DFT results

Formula & Space group & Theory & Unit cell volume [Å³] & Number of formula units Z \\
\hline
Rh2Ni4In2BC & I4/mmm & PBEsol & 243.3 & 2 \\